r2SCAN with HSE06 band edges run on Ca₃Hf₄O₁₂Sr in Pm, v_Sr center (remark: further charges may be stable) finished: E_ZPL (electron capture, initial charge -1) = 4.71 eV, d_FC (electron capture, initial charge state -1) = 1.29 eV, average phonon energy for electron capture in charge state -1 = 50 meV, Huang–Rhys factor S (lower bound, electron capture, q = -1) = 25.5, classical barrier for nonradiative electron capture in the -1 charge state = 2.28 eV, photoluminescence peak energy for radiative recombination of a conduction-band electron with the defect in charge state -1 = 3.42 eV
r2SCAN with HSE06 band edges run on calcium metagermanate (CaGeO₃) in P1̄, Cl_O center, site 2i at 0.09 0.1 0.1 finished: ZPL (h⁺ capture at q = -1) = 3.14 eV, reorganisation energy λ for hole capture by a centre of charge -1 = 1.40 eV, ⟨ħω⟩ (h⁺ capture, initial q = -1) = 45 meV, lower bound on the Huang–Rhys factor S for hole capture in charge state -1 = 31.1, ΔE_b (classical, nonradiative hole capture, q = -1) = 0.54 eV, PL band maximum ħω_max for radiative capture of a VBM hole in charge state -1 = 1.74 eV
r2SCAN with HSE06 band edges run on Cd₂H₂O₆S in C2/c, v_Cd center finished: E_ZPL (electron capture, initial charge -1) = 1.99 eV, d_FC (electron capture, initial charge state -1) = 1.37 eV, average phonon energy for electron capture in charge state -1 = 94 meV, classical barrier for nonradiative electron capture in the -1 charge state = 0.07 eV
r2SCAN with HSE06 band edges run on β-lithium orthotantalate, F_O center, site 8f at 0.2 0.12 0.37 (remark: further charges may be stable) finished: ZPL (h⁺ capture at q = 0) = 4.50 eV, reorganisation energy λ for hole capture by a centre of charge 0 = 1.36 eV, ⟨ħω⟩ (h⁺ capture, initial q = 0) = 68 meV, lower bound on the Huang–Rhys factor S for hole capture in charge state 0 = 19.9, ΔE_b (classical, nonradiative hole capture, q = 0) = 1.82 eV, PL band maximum ħω_max for radiative capture of a VBM hole in charge state 0 = 3.14 eV
r2SCAN with HSE06 band edges run on H₄Rb₂Zn in Pnma, Znᵢ center finished: E_ZPL (electron capture, initial charge +1) = 2.81 eV, d_FC (electron capture, initial charge state +1) = 1.72 eV, average phonon energy for electron capture in charge state +1 = 47 meV, classical barrier for nonradiative electron capture in the +1 charge state = 0.17 eV, photoluminescence peak energy for radiative recombination of a conduction-band electron with the defect in charge state +1 = 1.09 eV, full width at half maximum of the emission band at 300 K for electron capture at charge +1 = 0.79 eV
r2SCAN with HSE06 band edges run on alpha-quartz-type gallium arsenate in P3₁21, v_O center, site 6c at 0.1 0.7 0.79 (remark: further charges may be stable) finished: E_ZPL (electron capture, initial charge +2) = 2.71 eV, classical barrier for nonradiative electron capture in the +2 charge state = 0.08 eV
r2SCAN+rVV10 with HSE06 band edges run on InSiTe₃ in P3̄1m, O_Te center finished: ZPL (h⁺ capture at q = +1) = 0.52 eV, reorganisation energy λ for hole capture by a centre of charge +1 = 0.63 eV, ⟨ħω⟩ (h⁺ capture, initial q = +1) = 5 meV, lower bound on the Huang–Rhys factor S for hole capture in charge state +1 = 136.8, ΔE_b (classical, nonradiative hole capture, q = +1) = 0.00 eV
r2SCAN with HSE06 band edges run on AuGaS₂ in Cc, Ga_S center, site 4a at 0.17 0.38 0.18 (remark: further charges may be stable) finished: E_ZPL (electron capture, initial charge 0) = 1.18 eV, d_FC (electron capture, initial charge state 0) = 0.48 eV, average phonon energy for electron capture in charge state 0 = 15 meV, Huang–Rhys factor S (lower bound, electron capture, q = 0) = 31.2, classical barrier for nonradiative electron capture in the 0 charge state = 0.25 eV, photoluminescence peak energy for radiative recombination of a conduction-band electron with the defect in charge state 0 = 0.70 eV
r2SCAN with HSE06 band edges run on cassiterite (tin dioxide), Ga_Sn center (remark: further charges may be stable) finished: E_ZPL (electron capture, initial charge 0) = 1.91 eV, d_FC (electron capture, initial charge state 0) = 0.97 eV, average phonon energy for electron capture in charge state 0 = 54 meV, Huang–Rhys factor S (lower bound, electron capture, q = 0) = 17.9, classical barrier for nonradiative electron capture in the 0 charge state = 0.23 eV, photoluminescence peak energy for radiative recombination of a conduction-band electron with the defect in charge state 0 = 0.94 eV
r2SCAN with HSE06 band edges run on O3-NaRhO2 in R-3m, interstitial O (remark: further charges may be stable) finished: ZPL (h⁺ capture at q = -1) = 3.00 eV, reorganisation energy λ for hole capture by a centre of charge -1 = 1.15 eV, PL band maximum ħω_max for radiative capture of a VBM hole in charge state -1 = 1.85 eV, 300 K emission peak width (FWHM) for capture of a VBM hole by the -1 charge state = 0.62 eV
r2SCAN+rVV10 with HSE06 band edges run on Cs₃DyS₆Tb₂ in C2/m, Mg_Tb center finished: E_ZPL (electron capture, initial charge 0) = 2.35 eV, d_FC (electron capture, initial charge state 0) = 0.81 eV, average phonon energy for electron capture in charge state 0 = 25 meV, Huang–Rhys factor S (lower bound, electron capture, q = 0) = 32.3, classical barrier for nonradiative electron capture in the 0 charge state = 0.73 eV, photoluminescence peak energy for radiative recombination of a conduction-band electron with the defect in charge state 0 = 1.54 eV
r2SCAN with HSE06 band edges run on zinc diarsenide (ZnAs₂) in P4₃2₁2, v_As center, site 8b at 0.0 0.98 0.87 finished: ZPL (h⁺ capture at q = -1) = 0.96 eV, reorganisation energy λ for hole capture by a centre of charge -1 = 0.30 eV, ⟨ħω⟩ (h⁺ capture, initial q = -1) = 12 meV, lower bound on the Huang–Rhys factor S for hole capture in charge state -1 = 26.2, ΔE_b (classical, nonradiative hole capture, q = -1) = 0.35 eV, PL band maximum ħω_max for radiative capture of a VBM hole in charge state -1 = 0.66 eV
r2SCAN with HSE06 band edges run on kyawthuite (bismuth antimonate) in C2/c, Cr_Sb center finished: ZPL (h⁺ capture at q = -2) = 2.38 eV, reorganisation energy λ for hole capture by a centre of charge -2 = 0.67 eV, ⟨ħω⟩ (h⁺ capture, initial q = -2) = 68 meV, lower bound on the Huang–Rhys factor S for hole capture in charge state -2 = 9.9, ΔE_b (classical, nonradiative hole capture, q = -2) = 1.09 eV, PL band maximum ħω_max for radiative capture of a VBM hole in charge state -2 = 1.71 eV
r2SCAN with HSE06 band edges run on AgGaMg₂S₄ in I4̄2m, v_S center finished: ZPL (h⁺ capture at q = -1) = 3.06 eV, reorganisation energy λ for hole capture by a centre of charge -1 = 0.46 eV, ⟨ħω⟩ (h⁺ capture, initial q = -1) = 31 meV, lower bound on the Huang–Rhys factor S for hole capture in charge state -1 = 15.1, ΔE_b (classical, nonradiative hole capture, q = -1) = 3.63 eV, PL band maximum ħω_max for radiative capture of a VBM hole in charge state -1 = 2.59 eV
r2SCAN+rVV10 with HSE06 band edges run on hexagonal gallium(II) sulfide, v_S center (remark: further charges may be stable) finished: ZPL (h⁺ capture at q = -1) = 1.69 eV, reorganisation energy λ for hole capture by a centre of charge -1 = 0.43 eV, ⟨ħω⟩ (h⁺ capture, initial q = -1) = 24 meV, lower bound on the Huang–Rhys factor S for hole capture in charge state -1 = 18.4, PL band maximum ħω_max for radiative capture of a VBM hole in charge state -1 = 1.26 eV
r2SCAN with HSE06 band edges run on zinc-blende Ge₀.₅Si₀.₅ in F4̄3m, Fe_Ge center (remark: further charges may be stable) finished: E_ZPL (electron capture, initial charge 0) = 0.62 eV, d_FC (electron capture, initial charge state 0) = 0.21 eV, average phonon energy for electron capture in charge state 0 = 28 meV, Huang–Rhys factor S (lower bound, electron capture, q = 0) = 7.2, classical barrier for nonradiative electron capture in the 0 charge state = 0.21 eV, photoluminescence peak energy for radiative recombination of a conduction-band electron with the defect in charge state 0 = 0.42 eV